DFT results

Hf8C3P2N3 (P-3m1); r²SCAN; abs. cross section per particle volume (small sphere in water, 400–700 nm): 22 μm²/μm³; abs. cross section per particle volume (small sphere in water, 700–1350 nm): 5.5 μm²/μm³
CsAu₃Si (C2/m, monoclinic); r²SCAN; abs. cross section per particle volume (small sphere in water, 400–700 nm): 18 μm²/μm³; abs. cross section per particle volume (small sphere in water, 700–1350 nm): 7.3 μm²/μm³
MoRh₃Ga₂ (P4/mmm, tetragonal); r²SCAN; abs. cross section per particle volume (small sphere in water, 400–700 nm): 11 μm²/μm³; abs. cross section per particle volume (small sphere in water, 700–1350 nm): 3.7 μm²/μm³
Y₃GaAl₂ (P3̄m1, trigonal); r²SCAN; abs. cross section per particle volume (small sphere in water, 400–700 nm): 12 μm²/μm³; abs. cross section per particle volume (small sphere in water, 700–1350 nm): 2.7 μm²/μm³
SrGa₂Al₂ (I4/mmm, tetragonal); r²SCAN; abs. cross section per particle volume (small sphere in water, 400–700 nm): 10 μm²/μm³; abs. cross section per particle volume (small sphere in water, 700–1350 nm): 4.1 μm²/μm³
ordered BaPdGa₀.₅Al₀.₅ (Ibam, orthorhombic); r2SCAN+rVV10; abs. cross section per particle volume (small sphere in water, 400–700 nm): 30 μm²/μm³; abs. cross section per particle volume (small sphere in water, 700–1350 nm): 4.8 μm²/μm³
LuPt₂Cu₃ (R3m, rhombohedral); r²SCAN; abs. cross section per particle volume (small sphere in water, 400–700 nm): 18 μm²/μm³; abs. cross section per particle volume (small sphere in water, 700–1350 nm): 3.8 μm²/μm³
Sc5RuGa4 (P4/mmm); r²SCAN; abs. cross section per particle volume (small sphere in water, 400–700 nm): 12 μm²/μm³; abs. cross section per particle volume (small sphere in water, 700–1350 nm): 3.2 μm²/μm³
Y₃RuAl₃Sn₂ (P6̄2m, hexagonal); r²SCAN; abs. cross section per particle volume (small sphere in water, 400–700 nm): 9.8 μm²/μm³; abs. cross section per particle volume (small sphere in water, 700–1350 nm): 4.2 μm²/μm³
Ba2Au6ZnSi (Fm-3m); r²SCAN; abs. cross section per particle volume (small sphere in water, 400–700 nm): 21 μm²/μm³; abs. cross section per particle volume (small sphere in water, 700–1350 nm): 8.2 μm²/μm³
Sc₃Pd₂Zn (P4/mmm, tetragonal); r²SCAN; abs. cross section per particle volume (small sphere in water, 400–700 nm): 28 μm²/μm³; abs. cross section per particle volume (small sphere in water, 700–1350 nm): 6.8 μm²/μm³
In₄Bi₃ (R3̄, rhombohedral); r2SCAN+rVV10; abs. cross section per particle volume (small sphere in water, 400–700 nm): 8.9 μm²/μm³; abs. cross section per particle volume (small sphere in water, 700–1350 nm): 2.5 μm²/μm³
La₃Mg₃IrPd₂ (P6̄2m, hexagonal); r²SCAN; abs. cross section per particle volume (small sphere in water, 400–700 nm): 21 μm²/μm³; abs. cross section per particle volume (small sphere in water, 700–1350 nm): 5.4 μm²/μm³
BaAu₂SbAs (P2₁/m, monoclinic); r2SCAN+rVV10; abs. cross section per particle volume (small sphere in water, 400–700 nm): 16 μm²/μm³; abs. cross section per particle volume (small sphere in water, 700–1350 nm): 9.5 μm²/μm³
BaPd₂Sb₂ (P2₁/m, monoclinic); r2SCAN+rVV10; abs. cross section per particle volume (small sphere in water, 400–700 nm): 27 μm²/μm³; abs. cross section per particle volume (small sphere in water, 700–1350 nm): 7.6 μm²/μm³
Ba₂LuO₄ (I4/mmm, tetragonal); r²SCAN; abs. cross section per particle volume (small sphere in water, 400–700 nm): 11 μm²/μm³; abs. cross section per particle volume (small sphere in water, 700–1350 nm): 11 μm²/μm³
Y₄Pd₃Cu (Pmm2, orthorhombic); r²SCAN; abs. cross section per particle volume (small sphere in water, 400–700 nm): 24 μm²/μm³; abs. cross section per particle volume (small sphere in water, 700–1350 nm): 6.9 μm²/μm³
K₂AgCl₃F (Immm, orthorhombic); r2SCAN+rVV10; abs. cross section per particle volume (small sphere in water, 400–700 nm): 7.7 μm²/μm³; abs. cross section per particle volume (small sphere in water, 700–1350 nm): 28 μm²/μm³
NiPd5 (P4/mmm); r²SCAN; abs. cross section per particle volume (small sphere in water, 400–700 nm): 15 μm²/μm³; abs. cross section per particle volume (small sphere in water, 700–1350 nm): 2.9 μm²/μm³
SrAl₅ (P6/mmm, hexagonal); r²SCAN; abs. cross section per particle volume (small sphere in water, 400–700 nm): 9.3 μm²/μm³; abs. cross section per particle volume (small sphere in water, 700–1350 nm): 3.4 μm²/μm³
ordered ScTe₀.₅Se₀.₅ (R3̄m, rhombohedral); r²SCAN; abs. cross section per particle volume (small sphere in water, 400–700 nm): 23 μm²/μm³; abs. cross section per particle volume (small sphere in water, 700–1350 nm): 11 μm²/μm³
TiNi₄Pt (P6/mmm, hexagonal); r²SCAN; abs. cross section per particle volume (small sphere in water, 400–700 nm): 9.2 μm²/μm³; abs. cross section per particle volume (small sphere in water, 700–1350 nm): 2.9 μm²/μm³
Mg14AgIn (P4/mmm); r²SCAN; abs. cross section per particle volume (small sphere in water, 400–700 nm): 5.4 μm²/μm³; abs. cross section per particle volume (small sphere in water, 700–1350 nm): 1.2 μm²/μm³
Er₂MgGe₂ (P4/mbm, tetragonal); r²SCAN; abs. cross section per particle volume (small sphere in water, 400–700 nm): 11 μm²/μm³; abs. cross section per particle volume (small sphere in water, 700–1350 nm): 5.1 μm²/μm³